{"formula": "ScMgPdZn", "sg": "F-43m, No. 216", "xc": "r²SCAN", "occupation n_3d per Sc atom": 2.1, "normalized first moment of the occupied Sc 3d projected density of states about E_F [eV]": -1.84, "occupation n_4d per Pd atom": 9.4, "normalized first moment of the occupied Pd 4d projected density of states about E_F [eV]": -3.33, "occupation n_3d per Zn atom": 10, "normalized first moment of the occupied Zn 3d projected density of states about E_F [eV]": -7.44}
{"formula": "Pd6PtAl", "sg": "P4/mmm, No. 123", "xc": "r²SCAN", "occupation n_4d per Pd atom": 9.3, "normalized first moment of the occupied Pd 4d projected density of states about E_F [eV]": -2.72, "occupation n_5d per Pt atom": 9.0, "normalized first moment of the occupied Pt 5d projected density of states about E_F [eV]": -2.69, "occupation n_3p per Al atom": 2.0, "normalized first moment of the occupied Al 3p projected density of states about E_F [eV]": -3.83}
{"formula": "Sr6Mg7H26", "sg": "C2/m, No. 12", "xc": "r²SCAN", "occupation n_1s per H atom": 1.7, "centroid of the occupied H 1s PDOS (E_VBM = 0) [eV]": -2.21}
{"formula": "PmHoO2Te", "sg": "P2_1/m, No. 11", "xc": "r²SCAN", "occupation n_5s per Te atom": 1.7, "centroid of the occupied Te 5s PDOS (E_VBM = 0) [eV]": -10.34, "occupation n_5p per Te atom": 4.8, "centroid of the occupied Te 5p PDOS (E_VBM = 0) [eV]": -1.79}